1. CdZn3Se4 (Amm2), Se vacancy, site 2b at 0.5 0 0.86: r²SCAN+rVV10 with HSE06 band edges ZPL energy for electron capture by the +2 charge state 1.22 eV, relaxation energy for electron capture in charge state +2 1.27 eV, avg. phonon energy (e⁻ capture at q = +2) 8 meV, lower limit of the Huang-Rhys parameter for electron capture at q = +2 160.6, classical barrier height Eb for radiationless electron capture at defect charge +2 0.00 eV
2. CaLa2SnN (P4/mmm): r²SCAN+rVV10 (remark: metallic, and in good metals electrons carry most of the heat) ratio of bulk to shear moduli (K/G) 1.51, vl 4.82 km s⁻¹, shear wave velocity 2.86 km s⁻¹, Debye sound velocity vD 3.16 km s⁻¹, characteristic Debye temperature Θ 321 K, theoretical minimum κL 0.68 W/m-K
3. BaAgAu4In2 (R-3m): r²SCAN interband contribution to ε2 at 0.5 eV 42, interband contribution to ε2 at 0.75 eV 25, interband contribution to ε2 at 1 eV 24, interband contribution to ε2 at 1.25 eV 30, interband contribution to ε2 at 1.5 eV 24, interband contribution to ε2 at 2 eV 24
4. Sc2SiS (I41/amd, #141), Va(S)× center: HSE change in total supercell magnetisation on introducing a vacancy 1.01 μ_B
5. Au2PtMn (P4/mmm, #123): r²SCAN Re(ε) at 633 nm -11, Im(ε) at 633 nm 28
6. zinc nitride (Zn3N2) (P-3m1, #164): r²SCAN bulk modulus 115 GPa
7. Zr4ScS8 (R-3m, #166): r²SCAN enthalpy of formation -1.9 eV per atom
8. Cu2Co3Ho (P6/mmm, #191): r²SCAN interband contribution to ε2 at 0.5 eV 52, interband contribution to ε2 at 0.75 eV 48, interband contribution to ε2 at 1 eV 47, interband contribution to ε2 at 1.25 eV 33, interband contribution to ε2 at 1.5 eV 25, interband contribution to ε2 at 2 eV 25
9. GaIn2BiS6 (P21/m, #11): r²SCAN+rVV10 ρ 5.00 g/cm³, E_hull (compound itself excluded from the hull) -3 meV/atom, crystal binding energy relative to isolated atoms 3.63 eV per atom
10. La3Ir2Pd2Si4 (Immm): r²SCAN (remark: metallic, and in good metals electrons carry most of the heat) ratio of bulk to shear moduli (K/G) 2.38, vl 4.85 km s⁻¹, shear wave velocity 2.51 km s⁻¹, Debye sound velocity vD 2.81 km s⁻¹, characteristic Debye temperature Θ 309 K, theoretical minimum κL 0.75 W/m-K
11. Np2Ba3N6 (I4/mmm, #139): r²SCAN average volume per atom 19 Å³ per atom
12. BaBe2Si2O7 (Pmn21): r²SCAN (remark: signs depend on the cell's orientation) d33 coefficient for second-harmonic generation 0.84 pm/V, d32 coefficient for second-harmonic generation -0.56 pm/V, d31 coefficient for second-harmonic generation -0.33 pm/V